Within r2SCAN+rVV10 with HSE06 band edges, ZrS2/ZrSe2 bilayer is found to have a conduction-band edge of ZrS2 above that of ZrSe2 of -0.0848 eV. Within r2SCAN+rVV10 with HSE06 band edges, MoTeSe on HfS2 is found to have a conduction-band edge of MoTeSe above that of HfS2 of 0.643 eV. Within r2SCAN+rVV10 with HSE06 band edges, TeO2/HfS2 bilayer is found to have a conduction-band edge of TeO2 above that of HfS2 of 1.91 eV. In2Se3-oct on PtTeS was studied in r2SCAN+rVV10 with HSE06 band edges, where its conduction-band edge of In2Se3-oct above that of PtTeS equals -0.208 eV. Within r2SCAN+rVV10 with HSE06 band edges, BN/ZrSeS bilayer is found to have a conduction-band edge of BN above that of ZrSeS of 3.83 eV. PtS2 on SnS was studied in r2SCAN+rVV10 with HSE06 band edges, where its conduction-band edge of PtS2 above that of SnS equals -0.928 eV. WSi2N4/GaSe bilayer was studied in r2SCAN+rVV10 with HSE06 band edges, where its conduction-band edge of WSi2N4 above that of GaSe equals 0.373 eV. Within r2SCAN+rVV10 with HSE06 band edges, WTe2/PtSe2 bilayer is found to have a conduction-band edge of WTe2 above that of PtSe2 of 0.395 eV.